Simulation summary

compound; space group; method; sizes of the largest moments within atomic spheres (Cu) [μB]
CsRbCuF4; Cmcm; HSE06; 0.82